Computed values

At the DFT (PBEsol) level, ScAlN2 (space group P-4m2) shows a lowest optical phonon frequency at Γ (imaginary shown as negative) of 268.6 cm^-1, a κl,avg (300 K) of 83.46 W/(m·K), a lattice thermal conductivity perpendicular to the c axis at 300 K of 96.88 W/(m·K), a c-axis κ_lat at 300 K of 56.62 W/(m·K) and a mean phonon thermal conductivity κph at 300 K, excluding phonon-isotope scattering of 83.52 W/(m·K). According to DFT (PBEsol), La2Se3 (space group P-3m1) has a lowest optical phonon frequency at Γ (imaginary shown as negative) of 67.78 cm^-1, a κl,avg (300 K) of 1.415 W/(m·K), a lattice thermal conductivity perpendicular to the c axis at 300 K of 1.160 W/(m·K) and a mean phonon thermal conductivity κph at 300 K, excluding phonon-isotope scattering of 1.418 W/(m·K). According to DFT (PBEsol), SrCo2 (space group Fd-3m) (on the lattice of SrRh2) has a lowest optical phonon frequency at Γ (imaginary shown as negative) of -74.79 cm^-1. At the r2SCAN meta-GGA level, IrPtNiAl3 (space group P4mm) shows a lowest optical phonon frequency at Γ (imaginary shown as negative) of 74.98 cm^-1, an e-ph resistivity at 300 K (I ∥ ab) of 12.84 μΩ cm, a c-axis electron-phonon resistivity at 300 K of 13.29 μΩ cm, an electron-phonon coupling strength λ of 0.428 and an electron mean free path (EMFP) at 300 K of 17.31 nm. At the DFT (PBEsol) level, CsRbClI (space group P4mm) (-3.6% biaxial strain in the (001) plane) shows a lowest optical phonon frequency at Γ (imaginary shown as negative) of 22.27 cm^-1, a ⟨ε∞⟩ of 2.630, a static refractive index n(0) averaged over directions of 1.622 and a birefringence (ne − no) of -0.037. According to r2SCAN meta-GGA, TaWTi2 (space group F-43m) (with the lattice vectors of TaWMo2) (remark: doubtful) has a lowest optical phonon frequency at Γ (imaginary shown as negative) of 151.7 cm^-1. At the PET-OMAD-S (machine-learned potential) level, BaAuSF (space group P4/nmm) shows a lowest optical phonon frequency at Γ (imaginary shown as negative) of -100.5 cm^-1. According to DFT (PBE), C15 YAl2 has a lowest optical phonon frequency at Γ (imaginary shown as negative) of 154.5 cm^-1. At the DFT-LDA level, YAu2 (space group I4/mmm) shows a lowest optical phonon frequency at Γ (imaginary shown as negative) of 84.68 cm^-1. According to SevenNet-0 (machine-learned potential), AuAg2In (space group P3m1) has a lowest optical phonon frequency at Γ (imaginary shown as negative) of 37.92 cm^-1. At the r2SCAN meta-GGA level, TiNbGe (space group P3m1) shows a lowest optical phonon frequency at Γ (imaginary shown as negative) of 106.8 cm^-1. At the DFT (PBEsol) level, BAlP2 (space group P3m1) shows a lowest optical phonon frequency at Γ (imaginary shown as negative) of 119.2 cm^-1, a κl,avg (300 K) of 54.78 W/(m·K), a lattice thermal conductivity perpendicular to the c axis at 300 K of 58.80 W/(m·K), a c-axis κ_lat at 300 K of 46.75 W/(m·K) and a mean phonon thermal conductivity κph at 300 K, excluding phonon-isotope scattering of 55.57 W/(m·K). According to vdW-DF-C09, AgCuAl2 (space group P-6m2) has a lowest optical phonon frequency at Γ (imaginary shown as negative) of 78.41 cm^-1. According to DFT (PBEsol), VGeSi (space group P4/nmm) has a lowest optical phonon frequency at Γ (imaginary shown as negative) of 157.1 cm^-1, an e-ph resistivity at 300 K (I ∥ ab) of 11.42 μΩ cm, a c-axis electron-phonon resistivity at 300 K of 16.61 μΩ cm, an electron-phonon coupling strength λ of 0.229 and an electron mean free path (EMFP) at 300 K of 10.19 nm. At the PET-MAD-S 1.6 (machine-learned potential) level, TiWAl2 (space group P4/mmm) (with the lattice vectors of TiCuAl2) shows a lowest optical phonon frequency at Γ (imaginary shown as negative) of 180.4 cm^-1. According to r2SCAN meta-GGA, TiNbMo2 (space group P2/m) has a lowest optical phonon frequency at Γ (imaginary shown as negative) of 164.9 cm^-1.